DFT results

Calculations on Na₄PuMo₄O₁₆ [I4₁/a, tetragonal] with DFT (r2SCAN) yield a B/G ratio of 2.34, a longitudinal speed of sound of 4.11 km/s, a S-wave velocity VS of 2.15 km/s, a Debye velocity of 2.40 km/s, a ΘD of 290 K and a glass limit of κ_lat of 0.77 W m⁻¹ K⁻¹.
Calculations on Li₂CrTc₃O₈ [R3m, rhombohedral] with r²SCAN+U yield a B/G ratio of 2.06, a longitudinal speed of sound of 6.95 km/s, a S-wave velocity VS of 3.77 km/s, a Debye velocity of 4.21 km/s, a ΘD of 576 K and a glass limit of κ_lat of 1.7 W m⁻¹ K⁻¹.